When Cs2PbSnCl6 (P4/mmm) is calculated with PET-OMAD-S (machine-learned potential), the unit cell volume (10 atoms) is 344.7 Å³.
We ran DFT-r2SCAN on grossite CA2 and found that its unit cell volume is 596.2 Å³ and its number of atoms in the cell is 48.
We ran DFT-r2SCAN on Cd$_{5}$ZnSSe$_{5}$ (Cm, no. 8) and found that its unit cell volume is 653.4 Å³ and its number of atoms in the cell is 24.
When PbVS$_{3}$ (Pm-3m, no. 221) is calculated with PET-OMAD-S (machine-learned potential), the unit cell volume is 96.58 Å³, the number of atoms in the cell is 5 and the volume per atom is 19.32 Å³.
When α-CsCl (Pm-3m) is calculated with DFT-PBE, the unit cell volume is 74.12 Å³, the number of formula units Z is 1 and the volume per atom is 37.06 Å³.
When Nb$_{3}$Zr$_{2}$W$_{3}$ (Immm, no. 71) is calculated with CHGNet 0.3.0 (machine-learned potential), the unit cell volume is 295.9 Å³ and the number of atoms in the cell is 16.
We ran DFT-r2SCAN on Heusler MgNi$_{2}$In (Fm-3m, no. 225) and found that its unit cell volume is 228.6 Å³ and its number of formula units Z is 4.
When Cs₄H₄TeSSe₂ (Cm) is calculated with rMS-RPBEl (remark: doubtful: it relaxed to a cell whose proportions differ from the given one's by over 8%), the unit cell volume (24 atoms) is 998.2 Å³.
When ZnCdSn$_{3}$O$_{8}$ (Cm, no. 8) is calculated with PET-MAD-S 1.6 (machine-learned potential), the unit cell volume (Z = 2) is 339.2 Å³ and the volume per atom is 13.05 Å³.
When rock-salt indium(III) nitride is calculated with DFT-PBE, the unit cell volume is 103.3 Å³ and the number of atoms in the cell is 8.
We ran DFT-PBEsol on Fe8SnSe18 (C2/c) and found that its unit cell volume is 1822 Å³, its number of formula units Z is 4 and its volume per atom is 16.87 Å³.
We ran TM on BaYNO (P4/mmm, no. 123) and found that its unit cell volume (Z = 1) is 71.86 Å³ and its volume per atom is 17.96 Å³.